DFT results

Within SevenNet-0 (machine-learned potential), IrCoNb2Si2 (#115) is found to have a unit cell volume (12 atoms) of 196.5 Å³ and a volume per atom of 16.38 Å³.
MgO (#156) was studied in r2SCAN, where its unit cell volume equals 142.2 Å³ and its number of atoms in the cell equals 12.
Within r2SCAN, Ag2HgGeSe4 (Pmn21) is found to have a unit-cell volume of 425.0 Å³ and a number of atoms in the cell of 16.
CuCsO (#63) was studied in r2SCAN+U, where its unit cell volume (Z = 4) equals 311.6 Å³.